First-principles data

| compound | space group | case | functional | remark | result |
|---|---|---|---|---|---|
| PbGa₂I₆ | #146 | - | r2SCAN+rVV10 shifted to the HSE06 gap | - | zero-frequency electronic refractive index 2.29; ε_inf 5.26; optical constant n at 589 nm 2.46; long-wavelength birefringence 0.018; optical anisotropy Δn (589 nm) 0.023; νd 9.4 |
| AgInTe2 | I-42d | Ho on Ag's site, in the growth that favours it most | r2SCAN+rVV10 with HSE06 band edges | further charges may be stable | midgap formation energy 1.70 eV |
| SnNbSe₂ | #194 | - | DFT (r2SCAN) | - | closest Nb–Se contact distance 2.59 Å; closest Sn–Se contact distance 2.93 Å |
| Ca3PtGa3 | C2/m | - | DFT (r2SCAN) | - | interband imaginary permittivity ε″ at 0.5 eV 60; interband imaginary permittivity ε″ at 0.75 eV 31; interband imaginary permittivity ε″ at 1 eV 24; interband imaginary permittivity ε″ at 1.25 eV 19; interband imaginary permittivity ε″ at 1.5 eV 18; interband imaginary permittivity ε″ at 2 eV 13 |
| Fe₂MnAl | #107 | neutral Mn vacancy defect, Mn-rich | DFT (r2SCAN) | - | formation energy before relaxation 1.57 eV; change in total magnetization 3.4 μB |
| NaBiS₂ (sodium bismuth sulfide) | #43 | - | HSE06 with spin-orbit coupling | - | HSE06 direct–fundamental gap difference including SOC 0.06 eV; Eg(HSE06) − Eg(HSE06+SOC) 0.70 eV |
| Mo3Mn3B4 | Amm2 | - | DFT (r2SCAN) | - | largest magnetic moment from the spin density integrated over an atomic sphere 2.48 μB |
| stannite Ag₂CoSnS₄ | - | +1.6% biaxial strain in the (100) plane, other dimensions held | vdW-DF | - | maximum local spin moment 2.283 μB |
| BiAl(BO₃)₂ | #5 | (101̄) surface, top layer O, then O and O | DFT (r2SCAN) | - | out-of-plane displacement of outer oxygen atoms (positive away from the slab centre) -0.39 Å |
| LaMn₂Rh₃ | #191 | - | DFT (r2SCAN) | - | n(Rh 4d) per atom summed over filled states 8.4; centroid of the occupied Rh 4d PDOS (EF = 0) -2.45 eV |
| SrAu₂Zn₂ | #69 | - | hybrid DFT (HSE06) | - | average DOS within approximately ±0.4 eV of the Fermi level 0.365 states/eV per atom |
| Hf₂NiP₂ | #194 | - | DFT (r2SCAN) | - | dip position in the reflection spectrum 400 nm; dip reflectance 41 % |